DFT results

1. LiV3O4 (space group I4/mmm): hybrid DFT (HSE06) cell volume (Z = 2) 146.6 Å³, volume per atom 9.160 Å³
2. CdFe2Br8 (space group C2/m): r²SCAN+U+rVV10 unit-cell volume 682.7 Å³, number of atoms in the cell 22, volume per atom 31.03 Å³